When orthorhombic YSBr [Pmmn] is calculated with rev-vdW-DF2, the cell volume (Z = 2) is 175.5 Å³. When hexagonal YMg4Au [P-62m] is calculated with r2SCAN, the cell volume (18 atoms) is 403.0 Å³. When orthorhombic RhNiCuAl3 [Cmcm] is calculated with SevenNet-0 (machine-learned potential) (remark: doubtful: it relaxed to a cell whose proportions differ from the given one's by over 8%), the cell volume (24 atoms) is 321.4 Å³. When tetragonal CoNiIr2 [I-4m2] is calculated with r2SCAN, the cell volume (Z = 2) is 100.2 Å³. We ran PBEsol on monoclinic Zr2LiS4 [P2/m] and found that its cell volume is 137.8 Å³ and its number of atoms in the cell is 7. When AuAg2Sn [Amm2] is calculated with PW91, the cell volume (16 atoms) is 317.0 Å³. We ran PBEsol on TiTa4Ru5 [P4/mmm] and found that its cell volume is 152.0 Å³ and its number of formula units Z is 1. When stishovite (SiO2) is calculated with PET-OMat-S (machine-learned potential), the cell volume is 48.28 Å³, the number of formula units Z is 2 and the volume per atom is 8.046 Å³. We ran r2SCAN+rVV10 on orthorhombic Mg6Sb2Te3 [Imm2] and found that its cell volume (Z = 2) is 700.9 Å³ and its volume per atom is 31.86 Å³. When tetragonal MgHgZn2Te4 [I-42m] is calculated with AM05, the cell volume is 514.5 Å³ and the number of formula units Z is 2. When monoclinic NiCu2Ag [P2/m] is calculated with r2SCAN (remark: doubtful), the cell volume is 101.5 Å³ and the number of formula units Z is 2. We ran r2SCAN on cubic Li2CuSi [F-43m] and found that its cell volume is 195.5 Å³ and its number of atoms in the cell is 16. When tetragonal Sr2CeO4 [I4/mmm] is calculated with PBE, the cell volume (Z = 2) is 252.0 Å³ and the volume per atom is 18.00 Å³. We ran HSE12 on tetragonal AuSn2 [I4/mcm] and found that its cell volume is 283.9 Å³ and its number of formula units Z is 4. When triclinic C18H8B2N4O4 [P-1] is calculated with r2SCAN+rVV10, the cell volume (Z = 1) is 393.1 Å³. We ran LDA on tetragonal CoI2 [P4/mmm] (remark: not the ground state) and found that its cell volume (Z = 1) is 100.8 Å³. When monoclinic MgBe4TeSe4 [Cc] is calculated with r2SCAN+rVV10, the cell volume (Z = 4) is 790.0 Å³ and the volume per atom is 19.75 Å³. When orthorhombic Mg13Ni2Pb2 [Immm] is calculated with r2SCAN, the cell volume is 726.6 Å³ and the number of formula units Z is 2. When trigonal GeTiO4 [P-3m1] is calculated with PBEsol, the cell volume (24 atoms) is 542.0 Å³. When orthorhombic Sr2ZrPbO6 [Pmm2] is calculated with MACE-MPA-0 (machine-learned potential), the cell volume is 155.1 Å³ and the number of formula units Z is 1. We ran PBEsol on tetragonal Ba5LiZn4 [P4/mmm] and found that its cell volume is 333.0 Å³ and its number of formula units Z is 1. When monoclinic Ir2Ni2GeSi3 [Pm] is calculated with MS2, the cell volume is 108.0 Å³, the number of formula units Z is 1 and the volume per atom is 13.50 Å³. When Pd3Cd4 [Immm] is calculated with SOGGA, the cell volume is 235.6 Å³ and the number of formula units Z is 2. We ran PET-OMat-S (machine-learned potential) on rhombohedral PtZn2Cu4 [R3m] and found that its cell volume (hexagonal axes) is 279.4 Å³ and its number of atoms in the cell is 21.